DFT results

| Formula | Symmetry | Theory | Remark | Result |
|---|---|---|---|---|
| HgCd2Te2Se | Cmc21 | HSE06 + spin-orbit coupling | - | thermopower of the undoped material at 600 K assuming DOS-proportional scattering -648 uV/K; thermopower of the undoped material at 900 K assuming DOS-proportional scattering -426 uV/K |
| chalcopyrite Ga0.5Al0.5As | - | HSE06 + spin-orbit coupling | - | thermopower of the undoped material at 900 K assuming DOS-proportional scattering -97 uV/K |
| orthorhombic antimony sulfide | - | HSE06 + spin-orbit coupling | - | thermopower of the undoped material at 900 K assuming DOS-proportional scattering -592 uV/K |
| Ca3Cu2Zn2As4 | P-3m1 | HSE06 + spin-orbit coupling | - | thermopower of the undoped material at 300 K assuming DOS-proportional scattering 804 uV/K; thermopower of the undoped material at 600 K assuming DOS-proportional scattering 462 uV/K; thermopower of the undoped material at 900 K assuming DOS-proportional scattering 337 uV/K |
| Cu3NbSe2S2 | Cmm2 | r2SCAN + spin-orbit coupling | - | thermopower of the undoped material at 900 K assuming DOS-proportional scattering 267 uV/K |
| copper(I) vanadate | I-42m | HSE06 + spin-orbit coupling | - | thermopower of the undoped material at 900 K assuming DOS-proportional scattering -947 uV/K |
| Li3TbBi2 | P-3m1 | r2SCAN + spin-orbit coupling | The undoped crystal's own electrons and holes change the coefficient by 10 μV/K or more up to 10²⁰ per cm³ at 300 K, up to 10²⁰ at 600 K and up to 10²⁰ at 900 K, and the second set's often at heavier doping and lower temperature too. Those values, of which some even have their sign reversed, hang on the overlap, and on giving electrons and holes the same relaxation time. r2SCAN can close a real gap. In the DFT code and without spin-orbit coupling, HSE06 gives these bands a gap of 0.02 eV | thermopower of the undoped material at 300 K assuming DOS-proportional scattering 31 uV/K; thermopower of the undoped material at 600 K assuming DOS-proportional scattering 61 uV/K; thermopower of the undoped material at 900 K assuming DOS-proportional scattering 63 uV/K |